Computed values

At the LDA+U, by the generalised Bloch theorem level, F6 Ni1 V1 (R-3) shows an energy lowering from the most stable collinear to a spiral spin structure, calculated with generalised Bloch boundary conditions of 0.0 meV per magnetic atom.